Q: What does DFT-r2SCAN give for a neutral B vacancy (V_B) in AlB2-type manganese diboride in P6/mmm (boron-rich environment)?
A: The defect formation energy is 1.3 eV.

Task: estimate the r²SCAN+U result for a neutral Fe vacancy (V_Fe) in Fe₂TiO₅ (ferric titanate) in C2/c (iron-rich environment).
Answer: defect formation energy 7.5 eV

Task: estimate the DFT-PBEsol result for a neutral P vacancy (V_P) in Li₅PS in P4/mmm (pure-element reservoirs, 56-atom supercell).
Answer: defect formation energy 4.1 eV

Task: estimate the DFT-r2SCAN result for a neutral Se vacancy (V_Se) in InYSe₃ in R3̄ (pure-element reservoirs, 30-atom supercell).
Answer: defect formation energy 2.5 eV

Task: estimate the DFT-r2SCAN result for a neutral Zn vacancy (V_Zn) in chalcopyrite zinc germanium arsenide (zinc-rich environment).
Answer: defect formation energy 2.2 eV

Q: What does DFT-PBEsol give for a neutral Fe vacancy (V_Fe) (site 1 of 3) in Fe₁₂Sc in Immm (Fe-rich limit, 26-atom supercell) (remark: doubtful: it relaxed to a cell whose proportions differ from the given one's by over 8%)?
A: The defect formation energy is 1.9 eV.

Task: estimate the DFT-PBEsol result for neutral antisite S on the Pt sublattice (S_Pt) in PtS₂ (platinum disulfide) in Fd3̄m (S-rich limit, 24-atom supercell).
Answer: defect formation energy 1.0 eV

Task: estimate the r²SCAN+SOC result for a neutral Pt vacancy (V_Pt) in PtLaAs in P6₃/mmc (pure-element reservoirs, 24-atom supercell) (remark: doubtful: it includes the strain energy of another functional's geometry).
Answer: defect formation energy 1.1 eV

Task: estimate the DFT-r2SCAN result for a neutral Ga vacancy (V_Ga) (next to 3 As and 1 P) in Ga₅InP₃As₃ in Pmm2 (pure-element reservoirs, 24-atom supercell) (remark: doubtful).
Answer: defect formation energy 3.9 eV

Q: What does DFT-HSE06 give for a neutral P vacancy (Vac_P) in VMnP₂O₈F₂ in P1̄ (pure-element reservoirs, 28-atom supercell) (remark: doubtful: it includes the strain energy of another functional's geometry)?
A: The defect formation energy is 13.9 eV.

Q: What does MS1 give for neutral interstitial Al (Alᵢ) in AlGa₂P₃ in Cm (pure-element reservoirs, 36-atom supercell) (remark: doubtful: it includes the strain energy of another functional's geometry)?
A: The defect formation energy is 4.7 eV.